r2SCAN+U run on monoclinic neodymium zinc manganese oxide Nd2ZnMnO6 (space group C2/m) finished: total mag. moment w/o 4f contribution = 0.00 μB per formula unit
r2SCAN+rVV10 run on monoclinic barium erbium neptunium sulfide Ba2ErNpS6 (space group P2_1/c) finished: total mag. moment w/o 4f contribution = 0.00 μB per formula unit